According to PBEsol, Ag3La2Si (#25) has a softest optical mode frequency at q = 0 (negative if unstable) of 58.61 1/cm. At the PET-OMat-S (machine-learned potential) level, FeCr3Mo2 (#166) (ε = +3% along [11-20], all other strain components zero) shows a softest optical mode frequency at q = 0 (negative if unstable) of 116.1 1/cm. At the PBEsol level, Pd4Ru2Sc3Zr3 (#139) shows a softest optical mode frequency at q = 0 (negative if unstable) of 72.39 1/cm. According to PBEsol, C15 Ir2La has a softest optical mode frequency at q = 0 (negative if unstable) of 57.20 1/cm. According to PET-OMAD-S (machine-learned potential), CuPdSc2 (#123) has a softest optical mode frequency at q = 0 (negative if unstable) of 110.9 1/cm. According to PBEsol, ScSrBaSbO6 (#8) has a softest optical mode frequency at q = 0 (negative if unstable) of 23.36 1/cm, a mean high-frequency relative permittivity of 4.450 and a zero-frequency electronic refractive index (directional average) of 2.110. According to PBEsol, In4Ga4Sr3Ba (#6) has a softest optical mode frequency at q = 0 (negative if unstable) of 59.82 1/cm. According to r2SCAN, KCsH2I4 (#97) (pressure: 2 GPa) has a softest optical mode frequency at q = 0 (negative if unstable) of 17.07 1/cm. According to vdW-DF3-opt2, Hf2NaN3 (#164) (under biaxial strain of +1% in the (0001) plane) has a softest optical mode frequency at q = 0 (negative if unstable) of 66.97 1/cm. According to PET-OMAD-S (machine-learned potential), BaMgAg (P-6m2) has a softest optical mode frequency at q = 0 (negative if unstable) of 65.03 1/cm. At the PBEsol level, MgY2F8 (C2/m) (-1.5% uniaxial strain along [010]) shows a softest optical mode frequency at q = 0 (negative if unstable) of 106.8 1/cm, a mean high-frequency relative permittivity of 2.388 and a zero-frequency electronic refractive index (directional average) of 1.545. According to PET-OMat-S (machine-learned potential), CoRh3 (#221) has a softest optical mode frequency at q = 0 (negative if unstable) of 144.6 1/cm.